First-principles data

We ran DFT (PBEsol) on tetragonal TaWGeSi3 [P4mm] and found that its volume of the unit cell is 85.76 Å³, its number of formula units Z is 1 and its volume per atom is 14.29 Å³. When monoclinic Pb2STe [C2/m] is calculated with DFT (PBEsol) (remark: doubtful: it relaxed to a cell whose proportions differ from the given one's by over 8%), the volume of the unit cell (8 atoms) is 234.6 Å³ and the volume per atom is 29.32 Å³. We ran PET-OMat-S (machine-learned potential) on monoclinic GaZnAg3Mg [P2_1/m] and found that its volume of the unit cell (12 atoms) is 211.9 Å³ and its volume per atom is 17.66 Å³. We ran AM05 on cubic SnFeBe4 [F-43m] and found that its volume of the unit cell is 236.3 Å³ and its number of formula units Z is 4. We ran DFT (PBEsol) on tetragonal KCsF2 [P4/mmm] and found that its volume of the unit cell is 92.99 Å³ and its number of formula units Z is 1. We ran r2SCAN+U on monoclinic NiLiO2 [C2/m] and found that its volume of the unit cell (Z = 2) is 66.96 Å³. We ran r2SCAN+U on Ni4AlCrTi9O25 [P21] and found that its volume of the unit cell (80 atoms) is 898.4 Å³. We ran DFT (r2SCAN) on tetragonal In5NiCo4 [P4/mmm] and found that its volume of the unit cell is 151.7 Å³ and its number of formula units Z is 1. When rhombohedral CuNa5SbAs [R3m] is calculated with optPBE-vdW, the volume of the unit cell (hexagonal axes, Z = 3) is 601.5 Å³. We ran r2SCAN+SOC on tetragonal InScHf [P4/nmm] and found that its volume of the unit cell is 141.4 Å³, its number of atoms in the cell is 6 and its volume per atom is 23.57 Å³. When orthorhombic NiP2 [Pnnm] is calculated with PET-OMAD-S (machine-learned potential), the volume of the unit cell is 80.94 Å³ and the number of atoms in the cell is 6. We ran PET-MAD-S 1.6+D3(BJ) (machine-learned potential) on YInSe2S [Cm] and found that its volume of the unit cell (20 atoms) is 553.4 Å³ and its volume per atom is 27.67 Å³. When tetragonal Cu4HfY [P4/mmm] is calculated with DFT (r2SCAN), the volume of the unit cell (Z = 1) is 96.49 Å³ and the volume per atom is 16.08 Å³. We ran hybrid DFT (HSE06) on monoclinic Sn3SeTe2 [C2/m] and found that its volume of the unit cell (12 atoms) is 363.3 Å³ and its volume per atom is 30.27 Å³. When tetragonal CuFr2Cl5 [I4mm] is calculated with r2SCAN+rVV10, the volume of the unit cell is 523.5 Å³ and the number of atoms in the cell is 16. When AgCuIn2S4 [C2] is calculated with DFT (r2SCAN), the volume of the unit cell (Z = 2) is 365.0 Å³.